Ag2CdP2S6 (C2/c, No. 15) by r2SCAN+rVV10 => 4d-projected electron count per Ag site in the occupied bands 9.8, mean energy of the filled silver 4d states measured from the valence band edge -2.93 eV, 4d-projected electron count per Cd site in the occupied bands 10, mean energy of the filled cadmium 4d states measured from the valence band edge -7.80 eV, 3p-projected electron count per P site in the occupied bands 2.9, 3p-projected electron count per S site in the occupied bands 4.7